First-principles data

* Pb2Ta2O7 (No. 13): r2SCAN unit cell volume 316.8 Å³, number of formula units Z 2, volume per atom 14.40 Å³
* KLiWCl6 (No. 216): WC unit cell volume 859.2 Å³, number of atoms in the cell 36